First-principles data

Q: What does v2-sregTM give for cubic TiFe4Zn (F-43m, cubic) (remark: doubtful)?
A: The magnetic moment per formula unit is 5.80 μB.